Calculated properties

When ordered SnSe0.5S1.5 (R-3m) is calculated with HSE, the calculated Eg is 1.62 eV.